Simulation summary

Task: estimate the r²SCAN result for Ir-193 Mossbauer data on GaIrCu2 in F-43m.
Answer: isomer shift against Ir metal (Ir) -0.14 mm/s and quadrupole splitting (Ir) 0.00 mm/s

Q: What does LDA give for Rh3Cu in I4/mmm?
A: The density of states within about 0.2 eV of the Fermi level is 1.132 states/eV per atom and the mean Fermi velocity is 3.247 10⁵ m/s.

Task: estimate the r²SCAN result for Pt4Ni3Fe2 in Fmm2.
Answer: magnetic moment 1.14 μB per atom

Q: What does vdW-DF2 give for FeGe(OH)6 in P1?
A: The spin moment of Fe is 3.41 μB.

Q: What does r2SCAN+U give for Co3FeF12 in P-1?
A: The magnetisation with spins free to turn is 0.01 T and the lead of the lowest order, collinear or not, over parallel spins is 128 meV per magnetic atom.

Q: What does PBEsol give for Zr2HfYN in P4/mmm?
A: The volume is 19.1 Å³ per atom.

Q: What does r2SCAN+U give for RbCeBe2Cl8 in R-3?
A: The nearest neighbours (Be–Cl) is 1.93 Å, the nearest neighbours (Ce–Cl) is 2.79 Å and the nearest neighbours (Rb–Cl) is 3.63 Å.

Q: What does r²SCAN give for interstitial H next to interstitial H in monoclinic HfO2 in P21/c?
A: The transition level above valence band (+2/0) is 2.63 eV and the transition level above valence band (0/-2) is 3.84 eV.

Task: estimate the r²SCAN result for MgIn2TiO6 in R3.
Answer: mean phonon frequency (Mg) 318 cm-1, mean phonon frequency (In) 169 cm-1, mean phonon frequency (Ti) 310 cm-1 and mean phonon frequency (O) 435 cm-1

Task: estimate the HSE06 result for the CsFe3Se2O6F6 (10-12) surface in P-3m1 (terminated by F over O, from the bulk band edges).
Answer: surface ionization energy 8.74 eV

Q: What does r2SCAN+rVV10 give for glassy Si0.78B0.12Al0.1OxNy (N/(N+O) = 0.2) (remark: a learned potential made the glass)?
A: The harmonic heat capacity (500 K) is 0.993 J/(g K) and the harmonic heat capacity (600 K) is 1.06 J/(g K).

Q: What does r²SCAN give for CuIrRh2 in P4/mmm (remark: metallic, and in good metals electrons carry most of the heat)?
A: The bulk over shear modulus is 1.86, the longitudinal sound speed is 5.57 km/s, the transverse sound speed is 3.11 km/s, the mean sound speed is 3.46 km/s, the Debye temperature is 435 K and the minimum lattice thermal conductivity is 1.2 W/(m K).